Al2Ba2MgSb4 (space group C2/m) / HSE06 / calculated bandgap 0.26 eV
C17H19Co (space group P21) / r²SCAN+rVV10 / ⟨q_Bader⟩(Co) 0.68 e / ⟨q_Bader⟩(C) -0.08 e / ⟨q_Bader⟩(H) 0.04 e
CrMgS8V3 (space group R3m) / r2SCAN / magnetic moment at the Cr site 2.76 μ_B / magnetic moment at the V site 1.34 μ_B
ordered Mg0.4Hg0.2Zn0.4Se (space group I-4m2), external pressure of 0.5 GPa / r2SCAN / lowest optical-branch frequency at the BZ center (negative for an imaginary mode) 25.14 1/cm / mean electronic dielectric constant ε∞ 6.051 / polarization-averaged long-wavelength refractive index 2.460
CaSnSeO6 (space group P312) / PBEsol / second-order elastic constant C13 52.66 GPa / second-order elastic constant C33 119.1 GPa / second-order elastic constant C44 42.80 GPa / ν_VRH 0.287 / longitudinal wave velocity of the polycrystalline aggregate 6.048 km s⁻¹ / transverse elastic wave velocity in the polycrystal 3.303 km s⁻¹
Mo7Ta (space group Pmmm) / r2SCAN / volume-normalized absorption cross section of a small nanosphere in water (400–700 nm) 9.4 μm²/μm³ / volume-normalized absorption cross section of a small nanosphere in water (700–1350 nm) 4.1 μm²/μm³
La4Zn2S (space group C2/m) / r2SCAN / n(La 5d) per atom summed over filled states 2.3 / La 5d-band center vs. EF (occupied states) -1.51 eV / n(La 4f) per atom summed over filled states 0.1 / La 4f-band center vs. EF (occupied states) -1.43 eV / n(Zn 3d) per atom summed over filled states 9.9 / Zn 3d-band center vs. EF (occupied states) -7.13 eV
C2InNb4O (space group P-6m2) / r2SCAN / ρ × λ (worst axis) 53.5 ×10⁻¹⁶ Ω m²
Y2Ir5GaB2 (space group P4/mbm) / r2SCAN / N(EF) with SOC 0.22 per eV per atom
NbO3Sr (space group I4/mcm) / r2SCAN / shear modulus 83 GPa
GeLaNRu (space group P4/nmm) / r2SCAN / K0 143 GPa
TiN(100)/BaZrN2(001) interface / r²SCAN+rVV10 / minimum distance across the interface d_min 1.99 Å / interfacial dipole 2.55 eV
ordered CaMgGe0.5Si0.5 (space group P4mm), B substitutional on Ge (B_Ge) / HSE06 / (−/0) level relative to the valence band maximum 0.01 eV / (−/0) level's depth below the conduction band minimum 0.48 eV
Ga2SnY5 (space group I4/mcm) / r2SCAN / ρ × λ (worst axis) 42.6 ×10⁻¹⁶ Ω m² / spin polarization of the current 12 %
a-Te-Sb-As-Ge (23 at.% Sb, 7 at.% As and 7 at.% Ge, balance Te) / r²SCAN+rVV10 (remark: a learned potential made the glass) / vibrational specific heat (harmonic, T = 500 K) 0.208 J g⁻¹ K⁻¹ / vibrational specific heat (harmonic, T = 600 K) 0.209 J g⁻¹ K⁻¹
Ti4CuO2 (space group C2/m) / r2SCAN / volume 12.3 Å^3/atom
NiTcO2 (space group C2/m) / HSE06 / maximum magnitude of the atomic-sphere moment μ(Ni) 1.28 μ_B / maximum magnitude of the atomic-sphere moment μ(Tc) 0.15 μ_B
K2PtTe2 (space group Cmc21) / SevenNet-0 (machine-learned potential) / GH 7.17 GPa / E_VRH 19.10 GPa / ν_VRH 0.332 / longitudinal wave velocity of the polycrystalline aggregate 2.383 km s⁻¹ / transverse elastic wave velocity in the polycrystal 1.194 km s⁻¹ / Debye temperature ΘD from the average sound velocity 122.0 K
BiSb2Se2 (space group C2/m) / r²SCAN+D4 / barrier height for layer gliding 1.38 meV/Å²
Cr5Mn (space group Cmmm) / r2SCAN / single-crystal elastic constant C44 42.4 GPa / single-crystal elastic constant C55 100 GPa / single-crystal elastic constant C66 99.8 GPa
Na2Se(110)/Lu2Ti2O7(110) interface / r²SCAN+rVV10 / work per unit area to separate the interface into two free surfaces 0.753 J m⁻² / minimum distance across the interface d_min 2.26 Å / interfacial dipole 0.304 eV
LiBr(100) on a Sr2Sn(001) substrate / r²SCAN+rVV10 with HSE06 band edges / Ev(LiBr) - Ev(Sr2Sn) -4.82 eV / Ec(LiBr) - Ec(Sr2Sn) 0.790 eV
Zr4In2CP (space group P-3m1) / r2SCAN / closest Zr–C contact distance 2.34 Å / closest Zr–P contact distance 2.51 Å / closest Zr–In contact distance 3.16 Å
Cr2TaSe6 (space group C2/m) / r²SCAN+rVV10 / single-crystal elastic constant C11 43.6 GPa / single-crystal elastic constant C12 21.2 GPa / single-crystal elastic constant C13 38.4 GPa / single-crystal elastic constant C22 104 GPa / single-crystal elastic constant C23 21.2 GPa / single-crystal elastic constant C33 59.1 GPa